HSE06 run on X2-Lu₂SiO₅ (C2/c, No. 15), (201̄)-oriented surface, O termination above O, from the bulk band edges finished: surface electron affinity (EA) = 1.4 eV
r²SCAN+rVV10 run on Hg₄Ca (I4/m, No. 87) finished: density ρ = 11.68 g/cm^3, decomposition energy ΔE_d (compound minus competing phases) = 22 meV per atom, energy of cohesion = 1.38 eV atom⁻¹, DOS(E_F) = 0.36 per eV per atom
r²SCAN run on GaNiMn₆N₂ (Fm3̄m, No. 225) finished: volume = 12 Å³/atom
r²SCAN+rVV10 run on OsI2F6 (P-1) finished: osmium 5d occupation number per atom = 5.0, centroid of the occupied Os 5d PDOS (E_VBM = 0) = -4.72 eV, iodine 5p occupation number per atom = 4.4, centroid of the occupied I 5p PDOS (E_VBM = 0) = -2.51 eV, fluorine 2p occupation number per atom = 5.5, centroid of the occupied F 2p PDOS (E_VBM = 0) = -4.38 eV